Computed values

Q: What does r²SCAN give for rhombohedral MgPt4CuAl2 (R-3m, no. 166)?
A: The plasma frequency is 6.91 eV, the rms Fermi velocity is 8.06 ×10⁵ m/s, the resistivity times mean free path is 8.54 ×10⁻¹⁶ Ω m², the lowest plasma frequency is 6.47 eV, the highest plasma frequency is 7.12 eV and the resistivity times mean free path along best axis is 8.15 ×10⁻¹⁶ Ω m².